Simulation summary

We ran rigid-ion Morse (force field) on SnGeSi2O8 (space group P2/m) and found that its volume of the unit cell is 227.9 Å³, its number of formula units Z is 2 and its volume per atom is 9.496 Å³.

When W<sub>4</sub>Fe<sub>6</sub>V<sub>6</sub>Zr<sub>7</sub>Hf (space group R3m) is calculated with PBEsol, the volume of the unit cell (hexagonal axes) is 1119 Å³ and the number of formula units Z is 3.

When VCs<sub>2</sub>Sb<sub>2</sub> (space group Ibam) is calculated with r²SCAN+rVV10, the volume of the unit cell (Z = 4) is 845.0 Å³.

We ran PET-OMat-S (machine-learned potential) on Ge<sub>3</sub>Si<sub>2</sub>C<sub>3</sub> (space group P3m1) and found that its volume of the unit cell is 111.5 Å³ and its number of atoms in the cell is 8.

We ran r2SCAN on Sn<sub>2</sub>W<sub>2</sub>Ta<sub>3</sub> (space group I4/mmm) and found that its volume of the unit cell (14 atoms) is 263.3 Å³.

We ran PBEsol on Ga<sub>2</sub>InZn<sub>3</sub>Rh<sub>8</sub>Ti<sub>2</sub> (space group I4/mmm) and found that its volume of the unit cell (32 atoms) is 442.4 Å³.

We ran PBEsol on LiCsO<sub>2</sub> (space group C2/c) and found that its volume of the unit cell is 308.2 Å³ and its number of formula units Z is 4.

We ran r²SCAN+rVV10 on Ni<sub>3</sub>GeTe<sub>2</sub> (space group P6<sub>3</sub>/mmc) and found that its volume of the unit cell (Z = 2) is 217.3 Å³ and its volume per atom is 18.11 Å³.

When Sc2AsSe (space group R-3m) is calculated with r2SCAN, the volume of the unit cell (hexagonal axes) is 246.1 Å³ and the number of formula units Z is 3.

We ran PBE on MoRu (space group P4/mmm) and found that its volume of the unit cell is 29.61 Å³, its number of atoms in the cell is 2 and its volume per atom is 14.81 Å³.

When TiZrBa<sub>2</sub>O<sub>6</sub> (space group P4/mmm) is calculated with r2SCAN, the volume of the unit cell is 138.4 Å³ and the number of atoms in the cell is 10.

We ran r2SCAN on Ti<sub>2</sub>GeO<sub>6</sub> (space group P4<sub>2</sub>/mnm) and found that its volume of the unit cell is 181.1 Å³ and its number of atoms in the cell is 18.

When K3FeNi2F9 (space group P63/mmc) is calculated with PBE+U, the volume of the unit cell is 432.9 Å³ and the number of formula units Z is 2.

When FePd2 (space group Pnma) is calculated with PBEsol, the volume of the unit cell is 165.0 Å³, the number of atoms in the cell is 12 and the volume per atom is 13.75 Å³.

We ran PBEsol on TaCo5 (space group Cmmm) and found that its volume of the unit cell is 135.2 Å³, its number of atoms in the cell is 12 and its volume per atom is 11.27 Å³.

We ran r2SCAN on Sn<sub>2</sub>Pd<sub>5</sub>Mn<sub>3</sub> (space group R-3m) and found that its volume of the unit cell (hexagonal axes, 60 atoms) is 963.6 Å³.

When Sr2LaCoO5 (space group Ccce) is calculated with r²SCAN+U, the volume of the unit cell (Z = 8) is 1077 Å³.

We ran HSEsol on Sn<sub>4</sub>Ca<sub>7</sub>KSe<sub>16</sub> (space group C2/m) and found that its volume of the unit cell (Z = 2) is 1607 Å³.

We ran PBEsol on GaRbH (space group R-3m) and found that its volume of the unit cell (hexagonal axes, 18 atoms) is 418.3 Å³ and its volume per atom is 23.24 Å³.

We ran r²SCAN+rVV10 on BiSBr (space group P3m1) and found that its volume of the unit cell (Z = 1) is 89.54 Å³ and its volume per atom is 29.85 Å³.

When Fr<sub>2</sub>Se<sub>3</sub> (space group Cmc2<sub>1</sub>) is calculated with PBEsol, the volume of the unit cell (Z = 4) is 751.6 Å³ and the volume per atom is 37.58 Å³.

When Cs<sub>4</sub>Br<sub>2</sub>IClF<sub>4</sub> (space group Amm2) is calculated with r²SCAN+SOC, the volume of the unit cell (24 atoms) is 756.0 Å³.

When Fe3CoB2 (space group Pma2) is calculated with r2SCAN, the volume of the unit cell is 108.0 Å³, the number of formula units Z is 2 and the volume per atom is 9.000 Å³.

We ran PBE on BiIn (space group P4/nmm) and found that its volume of the unit cell (4 atoms) is 123.9 Å³ and its volume per atom is 30.97 Å³.

When In<sub>3</sub>AlAsSb<sub>3</sub> (space group Pmm2) is calculated with LDA, the volume of the unit cell is 242.1 Å³ and the number of formula units Z is 1.

When WSTe (space group P3m1) is calculated with r²SCAN+rVV10, the volume of the unit cell (9 atoms) is 195.7 Å³.

We ran PBEsol on GaMnAu<sub>4</sub> (space group Cmmm) and found that its volume of the unit cell is 193.9 Å³, its number of atoms in the cell is 12 and its volume per atom is 16.16 Å³.

When Cs<sub>2</sub>PoBr<sub>4</sub>Cl<sub>2</sub> (space group I4/mmm) is calculated with r²SCAN+rVV10, the volume of the unit cell is 630.2 Å³ and the number of formula units Z is 2.

When AlCuSc (space group Imma) is calculated with r2SCAN, the volume of the unit cell (Z = 4) is 193.9 Å³.

We ran MACE-MPA-0 (machine-learned potential) on Ru<sub>2</sub>PbBaO<sub>6</sub> (space group I-42m) and found that its volume of the unit cell is 262.8 Å³, its number of atoms in the cell is 20 and its volume per atom is 13.14 Å³.

When ordered Mg<sub>0.125</sub>Hg<sub>0.875</sub>Te (space group F-43m) is calculated with r²SCAN+rVV10, the volume of the unit cell is 2214 Å³ and the number of atoms in the cell is 64.

When BaH<sub>2</sub> (space group Fm-3m) is calculated with PBEsol, the volume of the unit cell is 246.8 Å³ and the number of formula units Z is 4.